DFT results

Pd3 Sr1 Zn2 [P6/mmm, no. 191]
functional: the RPA on the bulk modulus (on r²SCAN's orbitals)
bulk modulus K calculated within the RPA: 98 GPa

Zr2Zn2Al [I4/mmm]
functional: the RPA on the bulk modulus (on r²SCAN's orbitals)
bulk modulus K calculated within the RPA: 102.9 GPa